Computed values

According to DFT-r2SCAN, Sn2CGe (P-4m2) has a unit cell volume of 87.50 Å³ and a number of atoms in the cell of 4.

At the DFT-r2SCAN level, RbAg3I6 (Cmmm) shows a unit cell volume of 758.6 Å³, a number of atoms in the cell of 20 and a volume per atom of 37.93 Å³.

According to DFT-r2SCAN, α-Pb3V2O8 (C2) has a volume of the conventional unit cell (26 atoms) of 397.8 Å³.

At the DFT-r2SCAN level, CsMo2F7 (P4/mmm, #123) shows a conventional cell volume of 181.8 Å³ and a number of atoms in the cell of 10.

According to DFT-r2SCAN, Na2Tl4Pb3 (C2/m, #12) has a volume of the conventional unit cell of 521.8 Å³, a number of formula units Z of 2 and a volume per atom of 28.99 Å³.

According to HSE12s, AlB2-type ScZn2 has a unit cell volume (3 atoms) of 53.56 Å³.

At the DFT-r2SCAN level, PbSnSSe (R-3m, #166) shows a unit cell volume (hexagonal axes) of 646.8 Å³ and a number of atoms in the cell of 24.

At the DFT-PBE level, In2GaAlAs4 (Fmm2) shows a unit cell volume of 1692 Å³, a number of formula units Z of 8 and a volume per atom of 26.44 Å³.

At the DFT-r2SCAN level, Pb2TiSnO6 (Pmm2) shows a unit-cell volume (10 atoms) of 132.4 Å³.

According to MACE-MPA-0 (a learned potential that was trained on PBE), at its own relaxed structure and not DFT's, full-Heusler Co2MnGe has a unit-cell volume (16 atoms) of 188.8 Å³ and a volume per atom of 11.80 Å³.

At the DFT-PBE level, LaY3O6 (Pm, #6) shows a conventional cell volume of 145.2 Å³ and a number of atoms in the cell of 10.

At the OFR2 level, alpha-B (R-3m) shows a volume of the conventional unit cell (hexagonal axes) of 262.6 Å³, a number of atoms in the cell of 36 and a volume per atom of 7.293 Å³.

At the DFT-HSE06 level, K2Pd3Te4 (Fmmm, #69) shows a unit-cell volume of 1119 Å³ and a number of formula units Z of 4.

According to DFT-PBEsol, indium monotelluride (InTe) (C2/m, #12) has a unit cell volume of 243.6 Å³ and a number of atoms in the cell of 8.

According to DFT-PBEsol, Lu3AlS6 (R3, #146) has a unit-cell volume (hexagonal axes) of 642.9 Å³, a number of formula units Z of 3 and a volume per atom of 21.43 Å³.

At the HSE06+D3 level, Li2HgSBr2 (Cmc2_1, #36) shows a unit cell volume (Z = 4) of 576.5 Å³.

According to r2SCAN+rVV10, C4H8Cl2GeO2 (C2/c, #15) has a cell volume of 745.3 Å³, a number of atoms in the cell of 68 and a volume per atom of 10.96 Å³.

At the DFT-PBE level, α-tin shows a unit cell volume of 294.9 Å³ and a number of atoms in the cell of 8.

At the DFT-r2SCAN level, CuCo3(PO4)4 (Pm) shows a volume of the unit cell of 271.9 Å³ and a number of atoms in the cell of 24.

According to r2SCAN+rVV10, manganese telluride (MnTe) (P6_3/mmc, #194) has a unit cell volume (Z = 4) of 193.4 Å³.

At the r2SCAN+rVV10 level, BaAuNiAs2 (I-4m2) shows a unit cell volume of 215.2 Å³, a number of atoms in the cell of 10 and a volume per atom of 21.52 Å³.

At the DFT-r2SCAN level, Cr3SnO8 (P2, #3) shows a unit cell volume (Z = 1) of 120.5 Å³.

According to DFT-r2SCAN, Ta2N3F (Amm2, #38) has a unit cell volume (Z = 12) of 958.3 Å³ and a volume per atom of 13.31 Å³.

According to DFT-r2SCAN, TiV3Ru8Ni4 (I4/mmm) has a volume of the conventional unit cell of 406.7 Å³ and a number of formula units Z of 2.

At the WC level, Al5PSb4 (Imm2) shows a volume of the conventional unit cell of 550.0 Å³, a number of formula units Z of 2 and a volume per atom of 27.50 Å³.

According to DFT-r2SCAN, Ba3CS (R3m, #160) has a unit cell volume (hexagonal axes, 45 atoms) of 1787 Å³ and a volume per atom of 39.70 Å³.

According to DFT-r2SCAN, CaCuTeF (P4/nmm, #129) has a cell volume V of 150.5 Å³ and a number of formula units Z of 2.

At the HSEsol level, FeS (P63/mmc) shows a unit cell volume (Z = 2) of 50.25 Å³.

At the DFT-r2SCAN level, NaCuTe (Pnma) shows a volume of the conventional unit cell of 261.8 Å³ and a number of atoms in the cell of 12.

At the DFT-HSE06 level, Na2LaBiSe4 (P2/m, #10) shows a unit-cell volume of 221.7 Å³, a number of formula units Z of 1 and a volume per atom of 27.72 Å³.

At the DFT-PBEsol level, rocksalt barium telluride shows a unit cell volume (8 atoms) of 335.9 Å³ and a volume per atom of 41.99 Å³.

At the DFT-PBEsol level, CoNi2CuSn4 (P3m1) shows a cell volume (Z = 1) of 136.1 Å³ and a volume per atom of 17.02 Å³.